Calculated properties

## dihafnium nitride (space group P-3m1), neutral N vacancy defect, N-rich
DFT-r2SCAN results
formation energy: 4.11 eV

## In3Pd12W (space group P4/mmm), neutral Pd vacancy defect (site 5 of 5), 32-atom cell, from the pure elements
MS-B86bl results
remark: doubtful: it includes the strain energy of another functional's geometry
formation energy: 1.25 eV

## Cd6S5Se (space group C222), neutral Cd vacancy defect (next to 4 S), 24-atom cell, from the pure elements
DFT (LDA) results
remark: doubtful
formation energy: 3.93 eV

## LiNbO3-type ZnGeO3 (space group R3c), neutral Ge vacancy, Ge-rich
DFT-r2SCAN results
formation energy: 9.95 eV

## GaNi3Pt4 (space group C2/m), neutral Ni vacancy defect (next to 4 Ni and 8 Pt), 32-atom cell, from the pure elements
DFT-PBEsol results
formation energy: 1.17 eV

## SnSi7C2 (space group Cm), neutral C vacancy defect (next to 2 Si), 30-atom cell, from the pure elements
DFT-HSE06 results
remark: doubtful: it includes the strain energy of another functional's geometry
formation energy: 1.62 eV

## Ga3Fe3Mn2 (space group Pmmm), neutral Fe vacancy defect (site 2 of 3), 32-atom cell, from the pure elements
DFT-PBEsol results
formation energy: 1.59 eV

## WV2O8 (space group Cm), neutral O vacancy defect, site 2a at 0.0 0 0.62, O-rich
DFT-r2SCAN results
formation energy: 1.53 eV

## TaHfSSe3 (space group P3m1), neutral S vacancy defect, 24-atom cell, from the pure elements
HSE06+D3(BJ) results
remark: doubtful: it includes the strain energy of another functional's geometry
formation energy: 2.89 eV

## Sn3InRh4La2 (space group P-4m2), neutral In self-interstitial, 30-atom cell, from the pure elements
DFT-PBEsol results
formation energy: 1.45 eV

## CuPt-ordered In2AsP, neutral P vacancy defect, P-rich
r²SCAN+rVV10 results
formation energy: 2.98 eV

## MgCd2Te3 (space group I-4m2), neutral Te vacancy, Te-rich
r²SCAN+rVV10 results
formation energy: 2.86 eV

## PbTiSr2O6 (space group P21/c), neutral Pb vacancy defect, 40-atom cell, from the pure elements
DFT-PBEsol results
formation energy: 7.62 eV

## In4Al3P6As (space group P1), neutral As-on-P antisite (site 3 of 6), 28-atom cell, from the pure elements
DFT-PBEsol results
remark: doubtful: it relaxed to a cell whose proportions differ from the given one's by over 8%
formation energy: 0.19 eV

## Ag3KRb2Sb2 (space group R-3m), neutral K antisite on the Rb site, 32-atom cell, from the pure elements
DFT (LDA) results
formation energy: -0.07 eV

## InAlPAs (space group R3m), neutral Al-on-As antisite (next to 3 Al and 1 In), 32-atom cell, from the pure elements
AM05 results
remark: doubtful: it includes the strain energy of another functional's geometry
formation energy: 3.08 eV

## Al2NbZr3C2 (space group P3m1), neutral Zr antisite on the Nb site, 32-atom cell, from the pure elements
mBEEF results
remark: doubtful: it includes the strain energy of another functional's geometry
formation energy: -0.55 eV

## SnCa2S4 (space group Ama2), neutral S self-interstitial, 28-atom cell, from the pure elements
DFT-HSE06 results
formation energy: 0.78 eV

## Ti2PtSi2 (space group P4/mbm), neutral Ti vacancy, 30-atom cell, from the pure elements
DFT-PBEsol results
formation energy: 2.51 eV

## Sr3PtGa3Ge2 (space group P31m), neutral Pt-on-Ga antisite, 27-atom cell, from the pure elements
r²SCAN+rVV10 results
formation energy: -0.19 eV

## Ti4CoS8 (space group C2/m), neutral Co vacancy defect, Co-rich
DFT-r2SCAN results
formation energy: 0.67 eV

## Sn2Zn2Ba (space group P4/nmm), neutral Ba vacancy defect, Ba-rich
DFT-r2SCAN results
formation energy: 3.58 eV

## La2OS2 (space group Ibam), neutral O vacancy defect, 30-atom cell, from the pure elements
DFT-r2SCAN results
formation energy: 5.47 eV

## Fe2TiO5 (space group C2/c), neutral O vacancy, site 8f at 0.08 0.33 0.45, O-rich
r²SCAN+U results
formation energy: 3.87 eV

## V2Ti3C5 (space group C2/m), neutral vanadium vacancy defect, 30-atom cell, from the pure elements
DFT-PBEsol results
formation energy: 7.01 eV

## GaIr2Ca3 (space group R-3c), neutral Ir self-interstitial, 24-atom cell, from the pure elements
DFT-HSE06 results
remark: doubtful: it includes the strain energy of another functional's geometry
formation energy: -0.04 eV

## Al4Nb2Y (space group I4/mmm), neutral Al antisite on the Nb site, 28-atom cell, from the pure elements
DFT (LDA) results
remark: doubtful: it includes the strain energy of another functional's geometry
formation energy: 0.45 eV

## Ti5GaSi2 (space group I4/mcm), neutral Ti vacancy (11-fold site), 32-atom cell, from the pure elements
DFT-r2SCAN results
formation energy: 2.88 eV

## Al3NbTi2 (space group Cmmm), neutral Ti antisite on the Nb site, 36-atom cell, from the pure elements
r²SCAN-L results
remark: doubtful: it includes the strain energy of another functional's geometry
formation energy: -0.11 eV

## Al12Fe7 (space group P-1), neutral Al vacancy defect, site 2i at 0.35 0.98 0.16, Al-rich
DFT-r2SCAN results
formation energy: 1.58 eV

## GaPt8 (space group I4/mmm), neutral Pt vacancy defect, Pt-rich
DFT-r2SCAN results
formation energy: 0.45 eV

## NbTi7N8 (space group Fm-3m), neutral Nb vacancy defect, Nb-rich
DFT-r2SCAN results
formation energy: 1.38 eV